Computed values

GeTe₄Zr in Cmc2₁, No. 36 was studied in r2SCAN, where its electron density-of-states effective mass equals 0.66 m_0, its density of states effective mass of holes mdh equals 0.55 m_0, its averaged hole mass from the r2SCAN meta-GGA equals 0.50 m_0, its minimum energy separation to the next conduction band for states near the CBM equals 0.00 eV, its smallest principal value of the conduction-band effective mass tensor equals 0.34 m_0 and its heaviest principal electron mass equals 0.47 m_0.
Within r2SCAN+rVV10, Po₂SeSr₃ in P3̄m1, No. 164 is found to have a me* (∥ ab) of 0.37 m_0 and an electron mass parallel to the c-axis of 0.38 m_0.
Within PBEsol, the (0001) facet of samarium sesquioxide (Sm₂O₃) in P3̄m1, No. 164 (17.3 Å film) is found to have a surface energy σ of 0.83 J m-2.
Within r2SCAN+rVV10, BrI₂InSr in Cmcm, No. 63 is found to have a valence band DOS mass of 1.4 m_0, a VB effective density of states at 300 K of 4.3e+19 cm⁻³ and a splitting of the top two valence bands of 0.31 eV.
AgB₁₂H₁₂ in P1̄, No. 2 was studied in r2SCAN+rVV10, where its energy above the hull (EAH) equals 33 meV/atom, its cohesive energy equals 4.35 eV/atom and its D_calc equals 1.83 g cm⁻³.
Within r2SCAN, SrGa2Sn in Pnma is found to have an ε2^inter(0.5 eV) of 69, an ε2^inter(0.75 eV) of 40, an ε2^inter(1 eV) of 25, an ε2^inter(1.25 eV) of 29, an ε2^inter(1.5 eV) of 32 and an ε2^inter(2 eV) of 27.
C₁₂H₁₂CuN₄O₄ in C2/c, No. 15 was studied in r2SCAN+rVV10, where its magnetic moment per atom equals 0.03 μB/atom.
lithium hexatitanate (Li₂Ti₆O₁₃) in C2/m, No. 12 was studied in r2SCAN, where its single-crystal elastic constant C46 equals -0.2 GPa.
Within r2SCAN, Ca₂Ir₂MgSn₃ in Cm, No. 8 is found to have a single-crystal elastic constant C46 of 2.2 GPa.
spinel magnesium scandium sulfide was studied in r2SCAN, where its average phonon frequency of the Mg atoms equals 248 1/cm, its average phonon frequency of the Sc atoms equals 210 1/cm and its average phonon frequency of the S atoms equals 240 1/cm.
Within PBEsol, CoV₁₁ in Immm, No. 71 is found to have a V/N of 12.6 A^3/atom.
Within r2SCAN, AlPd₄YZn₂ in R3̄m, No. 166 is found to have a shortest Pd–Al distance of 2.45 angstrom, a shortest Pd–Zn distance of 2.62 angstrom and a shortest Y–Pd distance of 2.88 angstrom.
BaBi₂K₂Pb in Pmc2₁, No. 26 was studied in r2SCAN+rVV10 shifted to the HSE06 gap, where its static index of refraction (electronic only) equals 3.75, its ε_inf equals 14.1, its optical constant n at 589 nm equals 3.61, its zero-frequency electronic birefringence Δn(0) equals 0.370, its birefringence at 589 nm equals 0.126 and its direct absorption onset at α = 1 μm⁻¹ equals 0.68 eV.
Within HSE06, IrLaMgO₆ in P312, No. 149 is found to have a theoretical Eg (one spin channel) of 1.18 eV.
Electrons in magnesium tin nitride (MgSnN₂) in I4̄2d, No. 122 was studied in r2SCAN with spin–orbit coupling, where its thermoelectric power at 300 K and a carrier density of 1e+18 cm⁻³ equals -269 μV/K, its thermoelectric power at 300 K and a carrier density of 1e+19 cm⁻³ equals -104 μV/K and its thermoelectric power at 300 K and a carrier density of 1e+20 cm⁻³ equals -28 μV/K.
A vanadium interstitial in wolframite-type indium orthovanadate in P2/c, No. 13 was studied in r2SCAN with HSE06 band edges (remark: further charges may be stable), where its ZPL (h⁺ capture at q = +4) equals 1.76 eV, its relaxation energy E_rel (hole capture, initial charge +4) equals 0.87 eV, its mean phonon energy ħω for hole capture at q = +4 equals 60 meV and its photoluminescence linewidth at 300 K for recombination of a valence-band hole with the defect in charge state +4 equals 0.59 eV.